First-principles data

With r²SCAN, we obtain for Co₂MoTi₃Si₂Ge [Ima2] a ΔHf of -0.67 eV/atom. With r²SCAN, we obtain for ScZr2 [Cmcm] a ΔHf of 0.00 eV/atom. Calculations on GaW₃C₂ [P6₃/mmc] with GGA-PBEsol yield a ΔHf of 0.11 eV/atom. With r²SCAN+U+rVV10, we obtain for NH₄CoBr₃ [P1̄] a ΔHf of -0.62 eV/atom. Calculations on Rh₂SrSb₂ [P4/nmm] with r²SCAN+rVV10 yield a ΔHf of -0.78 eV/atom. With r²SCAN, we obtain for SnNi₂Ca [P6₃/mmc] a ΔHf of -0.33 eV/atom. With r²SCAN, we obtain for ordered Sc₀.₇₅Al₀.₂₅N [Cmc2₁] a ΔHf of -2.00 eV/atom. With rMS-RPBEl, we obtain for Sr₂SbSnP [P2₁/m] (remark: doubtful: it includes the strain energy of another functional's geometry) a ΔHf of -0.79 eV/atom. Calculations on ZnTiO3 [P-1] with r²SCAN+D3(BJ) yield a ΔHf of -2.52 eV/atom. When ZnTiO3 (R-3) is measured, the formation enthalpy is -309.1 kcal/mol, or -2.681 eV/atom (298 K). With GGA-PBEsol, we obtain for Ni₃Nb₅ [P4/mmm] a ΔHf of -0.13 eV/atom. Calculations on Li₃NaCs₈Ge₁₂As₄ [R3] with r²SCAN yield a ΔHf of -0.39 eV/atom. With r²SCAN+D4, we obtain for ZnTa2O6 [P42/mnm] a ΔHf of -2.83 eV/atom.